Calculated properties

Crystal; Symmetry; Theory; Result
9R-barium metagermanate; -; LDA; "unit-cell volume (hexagonal axes) 572.3 Å³; number of atoms in the cell 45"
rhombohedral ordered Mg₀.₅Hg₀.₅S; R3̄m; GGA-PBEsol; "unit-cell volume (hexagonal axes, 12 atoms) 286.2 Å³; volume per atom 23.85 Å³"
rhombohedral Y₂Si; R3̄m; HSE06; unit-cell volume (hexagonal axes, 9 atoms) 271.1 Å³
Ga2Al2P3Sb; R3m; GGA-PBEsol; unit-cell volume (hexagonal axes, 24 atoms) 534.3 Å³